[PBEsol] Cd2Zn2SeTe3 (P3m1, No. 156): bulk elastic modulus = 46 GPa
[r2SCAN+U] KPu2Br6 (P-31m): site-resolved magnetic moment (Pu) = 5.21 μ_B
[r2SCAN+rVV10 and r2SCAN] Cu2Ga2Te3Se (C2, No. 5): elastic stiffness constant C44 = 39.0 GPa, elastic stiffness constant C55 = 26.1 GPa, elastic stiffness constant C66 = 39.9 GPa, elastic stiffness constant C15 = -10.4 GPa, elastic stiffness constant C25 = 0.5 GPa, elastic stiffness constant C35 = 9.6 GPa
[r2SCAN0] geikielite (MgTiO3) (R-3, No. 148): single-crystal elastic constant C33 = 304 GPa, single-crystal elastic constant C44 = 92.1 GPa, single-crystal elastic constant C66 = 108 GPa
[r2SCAN] SrAg7Al5 (Imm2, No. 44): cell volume per atom = 18 Å³ per atom
[r2SCAN] MgTi2W (P4/mmm, No. 123): principal EFG component Vzz at the Mg site = -0.53 ×10²¹ V/m², Mg-site field-gradient asymmetry parameter = 0.00, absolute value of eQV_zz/h at the magnesium nucleus = 2.55 MHz, highest NQR transition frequency for Mg = 0.765 MHz, principal EFG component Vzz at the Ti site = 2.42 ×10²¹ V/m², Ti-site field-gradient asymmetry parameter = 0.00
[r2SCAN] Y3CuS (Pnma, No. 62): mean Bader basin volume V_Bader of Y = 20.1 Å^3, mean Bader basin volume V_Bader of Cu = 34.9 Å^3, mean Bader basin volume V_Bader of S = 26.8 Å^3
[PBEsol] fergusonite LaNbO4 (C2/c): lowest optical-branch frequency at the BZ center (negative for an imaginary mode) = 112.2 cm^-1, mean κ_lat (T = 300 K) = 3.581 W m⁻¹ K⁻¹, average κL at 300 K (isotopically pure) = 3.583 W m⁻¹ K⁻¹
[HSE06] FeP5O15 (P21/m, No. 11): calculated electronic band gap = 2.5 eV
[r2SCAN+rVV10] RbNpTeSe (R3m, No. 160): principal EFG component Vzz at the Se site = 0.53 ×10²¹ V/m², Se-site field-gradient asymmetry parameter = 0.02
[r2SCAN] Sc2FeGe2 (C2/m, No. 12), (20-1) face: specific surface energy = 1.1 J/m2
[r2SCAN] BiAuOTe (P4/nmm, No. 129): modulus of rigidity (G) = 33.2 GPa, Young's modulus E = 87.3 GPa, Poisson's coefficient ν = 0.31, theoretical density = 10.8 g/cm3, K = 77.3 GPa, universal anisotropy index A^U = 0.22
[r2SCAN] Ba5(PO4)3Br (P63/m, No. 176): E_f = -3.1 eV per atom
[r2SCAN+U] Rb6PuI8 (R-3): avg. Bader charge (Rb) = 0.84 e, avg. Bader charge (Pu) = 1.41 e, avg. Bader charge (I) = -0.80 e
[r2SCAN + SOC] KLiSO4 (P31c, No. 159): SOC-induced valence-band spin splitting = 0.00 meV, conduction-band spin splitting Δc = 0.00 meV
[r2SCAN] TaNi5Cu2 (I4/mmm, No. 139): avg. Bader charge (Ta) = 1.36 e, avg. Bader charge (Ni) = -0.28 e, avg. Bader charge (Cu) = 0.01 e
[r2SCAN] orthorhombic CuS: superconducting transition temperature for μ* = 0.10 = 0.13 K, superconducting transition temperature for μ* = 0.16 = 0.00 K
[r2SCAN+U] CuZnRuO4 (Imma, No. 74): magnetic moment = 0.3 Bohr magnetons per atom
[r2SCAN+D3(BJ)] Sr2CdSe3 (Immm, No. 71): orientationally averaged effective hole mass (harmonic average) = 0.514 m0
[r2SCAN with HSE06 band edges] LiBeN2H5F4 (Pna21), Cl on F's site, site 4a at 0.2 0.89 0.8, in equilibrium with the phases into which the crystal would decompose: formation energy with the Fermi level at midgap = 1.01 eV
[r2SCAN+rVV10] Sc3Hf2Co2Pd4In2Sb3 (I-4m2): modulus of rigidity (G) = 54 GPa, Young's modulus E = 141 GPa
[r2SCAN] Pd2Pt8Zn (C2/m): intraband plasma frequency = 3.60 eV, √⟨v_F²⟩ = 2.53 ×10⁵ m/s, product of electrical resistivity ρ and carrier mean free path λ = 11.3 ×10⁻¹⁶ Ω m², ωp,min = 3.23 eV, maximum plasma energy ħω_p = 3.81 eV, resistivity–mean free path product along the best axis = 10.2 ×10⁻¹⁶ Ω m²
[r2SCAN] Hf3Co2Zn3 (P-62m, No. 189): optical reflectivity R at 450 nm = 52 %, optical reflectivity R at 550 nm = 52 %, optical reflectivity R at 633 nm = 54 %, optical reflectivity R at 650 nm = 55 %
[r2SCAN+DMFT at 600 K with a fixed double counting] Co5Ge3 (C2/c, No. 15): smaller of the magnetic-ion shares of the valence and conduction band edge states in DMFT, taken as 0 when no gap exists or a wide band sets it = 0.00 %